First-principles data

Calculations on CsTl2WCl8 in P2/m with r²SCAN+U+rVV10 yield a mean electron effective mass of 3.20 m_e.
Calculations on C₂₄H₃₀Dy₂O₁₈P₆ in P-1, no. 2 with r²SCAN+rVV10 yield a mean electron effective mass of 3.20 m_e.